r2SCAN+U+rVV10 predicts that AgFeBr4 (P-42c) has a mean Ag Bader volume of 24.0 Å³, a mean Fe Bader volume of 12.6 Å³ and a mean Br Bader volume of 37.9 Å³.
r²SCAN predicts that U3Co2Ge7 (Cmmm) has a mean U Bader volume of 20.9 Å³, a mean Co Bader volume of 13.3 Å³ and a mean Ge Bader volume of 18.4 Å³.
r²SCAN gives CaAu11In (C2/m) a mean Ca Bader volume of 14.4 Å³, a mean Au Bader volume of 20.3 Å³ and a mean In Bader volume of 15.1 Å³.
r2SCAN+rVV10 gives Ta3SeI7 (P63mc) a mean Ta Bader volume of 15.6 Å³, a mean Se Bader volume of 28.7 Å³ and a mean I Bader volume of 37.9 Å³.
r²SCAN gives Y3PtZn3Si2 (P-62m) a mean Y Bader volume of 15.5 Å³, a mean Pt Bader volume of 26.2 Å³, a mean Zn Bader volume of 16.1 Å³ and a mean Si Bader volume of 26.1 Å³.
r²SCAN predicts that Sc6Ru5Zn (Immm) has a mean Sc Bader volume of 10.3 Å³, a mean Ru Bader volume of 23.5 Å³ and a mean Zn Bader volume of 19.6 Å³.
r²SCAN predicts that SrCaFe2As2F2 (P4mm) has a mean Sr Bader volume of 16.9 Å³, a mean Ca Bader volume of 12.7 Å³, a mean Fe Bader volume of 13.3 Å³, a mean As Bader volume of 27.8 Å³ and a mean F Bader volume of 13.7 Å³.
r²SCAN gives HfZn12 (I4/mmm) a mean Hf Bader volume of 16.7 Å³ and a mean Zn Bader volume of 14.3 Å³.
r²SCAN gives Sc2MnIn (P4/mmm) a mean Sc Bader volume of 13.3 Å³, a mean Mn Bader volume of 26.0 Å³ and a mean In Bader volume of 31.1 Å³.
r²SCAN gives SrMnRuP2 (I-4m2) a mean Sr Bader volume of 18.5 Å³, a mean Mn Bader volume of 11.4 Å³, a mean Ru Bader volume of 17.9 Å³ and a mean P Bader volume of 21.9 Å³.
r2SCAN+U+rVV10 predicts that KSrFe2I8 (P1) has a mean K Bader volume of 23.1 Å³, a mean Sr Bader volume of 21.1 Å³, a mean Fe Bader volume of 15.3 Å³ and a mean I Bader volume of 50.1 Å³.
r²SCAN predicts that Au2Zn (I4/mmm) has a mean Au Bader volume of 18.9 Å³ and a mean Zn Bader volume of 10.9 Å³.